hexagonal BaMgSb2 (P-6m2) | r2SCAN+rVV10 | enthalpy of formation -0.71 eV atom⁻¹
tetragonal BeSnSb2 (I-42d), (110) slab, 14.9 Å film | GGA-PBEsol | specific surface energy 0.72 J/m²
TaBe2 (Fd-3m) | r²SCAN | bare plasma frequency ωpl 3.50 eV | rms Fermi velocity ⟨v_F²⟩^(1/2) 3.77 ×10⁵ m/s | ρ·λ 16.0 ×10⁻¹⁶ Ω m²
tetragonal BaSr2AlO4F (I4/mcm), p-type carriers | r2SCAN + spin-orbit coupling | Seebeck coefficient S at T = 600 K and doping concentration 1e+18 cm⁻³ 755 μV K⁻¹ | Seebeck coefficient S at T = 600 K and doping concentration 1e+19 cm⁻³ 556 μV K⁻¹ | Seebeck coefficient S at T = 600 K and doping concentration 1e+20 cm⁻³ 359 μV K⁻¹ | Seebeck coefficient S at T = 600 K and doping concentration 1e+21 cm⁻³ 168 μV K⁻¹
hexagonal KGaSi (P-6m2) | GAM | frequency of the lowest Γ-point optical mode (negative values denote imaginary frequencies) 91.38 cm⁻¹
ScPdP (P21/m) | r²SCAN | interband ε2 at 0.5 eV 21 | interband ε2 at 0.75 eV 17 | interband ε2 at 1 eV 13 | interband ε2 at 1.25 eV 15 | interband ε2 at 1.5 eV 15 | interband ε2 at 2 eV 18
Ni2RuPt (P4/mmm) | r²SCAN | calculated band gap 0.00 eV
tetragonal CrRh2Sn (I4/mmm) | HSE06 | atomic volume 15.1 A^3/atom